Calculated properties

At the r2SCAN meta-GGA level, Ir3NiCa2 in R-3m, #166 shows an electric field gradient Vzz at Ca of -0.78 ×10²¹ V/m², a η of the EFG at Ca of 0.00, a magnitude of e²qQ/h at the Ca site of 0.772 MHz and a highest NQR transition frequency for Ca of 0.165 MHz.
According to r2SCAN meta-GGA, ScYS3 in Pnma, #62 has an average longitudinal optical (LO) phonon energy of 42 meV.
At the r2SCAN+U level, Ti2YO5 in Pmmn, #59 shows a magnetic moment of 0.12 μB per atom.
At the r2SCAN+rVV10 level, MgAg(100) (Pm-3m) on Au(100) (Fm-3m) shows a W_sep of 2.60 J m⁻², a shortest interatomic distance across the interface of 2.61 Å and a ΔΦ (MgAg relative to Au) of -1.73 eV.